* Sr2AuPd3Ga4 [P-4m2]: r2SCAN unit-cell volume 203.5 Å³, number of formula units Z 1
* Zr2S [Pnnm]: r2SCAN+rVV10 unit-cell volume (Z = 12) 666.4 Å³